Calculated properties

DFT (r2SCAN) gives cerium tetraboride (CeB4) (P4/mbm) a cell volume V (Z = 4) of 210.0 Å³ and a volume per atom of 10.50 Å³.